Calculations on Ca2NiCu (R3m) with r²SCAN+rVV10 yield an unscreened plasma energy of the conduction electrons of 4.35 eV, an unscreened plasma energy (minimum over polarisation directions) of 4.26 eV, a lowest plasmon frequency of 8.73 eV, a Q_LSP (−ε′/ε″) at 633 nm of 0.37, a solar absorptivity of the opaque material of 39 % and a daylight transmission at 10 nm thickness of 39 %.

Calculations on Al on Hf's site next to Ba on Hf's site in monoclinic HfO2 (P21/c) with hybrid DFT (HSE06) (remark: the host may rearrange around Al_Hf–Ba_Hf(0); the host may rearrange around Al_Hf(+1); the host may rearrange around Ba_Hf(+1); a lower state of Ba_Hf(+1) may be missing) yield an E_bind (positive if bound) for Fermi level at the host's own trapped hole's level of 1.06 eV.

With r²SCAN+rVV10, we obtain for triclinic C14H12O4 (P-1) a me* of 3.50 m_0.

With r²SCAN+U, we obtain for tetragonal Ni2 O5 P1 (I41/amd) a magnetic moment of 0.38 μB per atom.

With DFT (r2SCAN), we obtain for tetragonal Mn1 Zn8 (I4/mmm) a calculated band gap of 0.00 eV.

With r²SCAN with HSE06 band edges, we obtain for amorphous SiO2 covered by Al3Ir (remark: a learned potential made the glass; doubtful) an EF − Ev at the interface of 5.343 eV.

Calculations on CaLa2Nb2O9 (I4/mmm) with LAK yield a me* of 0.47 m_0.

Calculations on the (10-1) surface plane of monoclinic sodium yttrium bromide (Na3YBr6) (P21/c) (outermost layer Br, subsurface Br, from the bulk band edges) with hybrid DFT (HSE06) yield an E_vac − E_CBM of 2.53 eV.

With r²SCAN+rVV10 with HSE06 band edges, we obtain for cubic LiI (100) deposited on hexagonal Li3N (10-10) a VBO (film relative to the substrate) of -2.99 eV and a CBO (film relative to the substrate) of -0.0290 eV.

Calculations on NaCaMnCl5 (C2/c) with r²SCAN+U+rVV10 yield a highest spin moment in any atom-centred sphere of 4.33 Bohr magnetons.

With DFT (r2SCAN), we obtain for Cs4Cu3F10 (C2) a shear modulus μ of 13.8 GPa, a tensile modulus of 36.2 GPa, a Poisson's ratio (μ) of 0.31, a crystal density of 4.86 g/cm3, an inverse volume compressibility of 31.2 GPa and an elastic anisotropy index Aᵁ of 0.35.

Calculations on orthorhombic Ca1 I4 Li2 (Cmmm) with r²SCAN+rVV10 yield a crystal density of 4.12 g/cm3, a signed distance to the hull of all other phases (positive above) of 11 meV per atom and a cohesive energy of 3.17 eV/atom.